DFT results

[DFT (PBE)] Mg3Zn2O5 [#166]: volume of the unit cell (hexagonal axes) = 295.0 Å³, number of formula units Z = 3
[PET-OMAD-S (machine-learned potential)] CdSnSbBi [#160]: volume of the unit cell (hexagonal axes) = 427.5 Å³, number of atoms in the cell = 12
[r2SCAN meta-GGA] Sc2TiZnN [#123]: volume of the unit cell (Z = 1) = 78.99 Å³, volume per atom = 15.80 Å³
[SevenNet-0+D3(BJ) (machine-learned potential)] SrGeSn2O6 [#44]: volume of the unit cell = 275.3 Å³, number of atoms in the cell = 20
[vdW-DF2] InSiTe3 [#162]: volume of the unit cell = 359.6 Å³, number of atoms in the cell = 10
[DFT (PBEsol)] Fe3MnB2 [#42]: volume of the unit cell (Z = 4) = 205.8 Å³, volume per atom = 8.574 Å³
[PBE+U] ScVO2F2 [#15]: volume of the unit cell = 328.3 Å³, number of formula units Z = 4, volume per atom = 13.68 Å³
[r2SCAN meta-GGA] Al2PAs [#1]: volume of the unit cell = 173.1 Å³, number of atoms in the cell = 8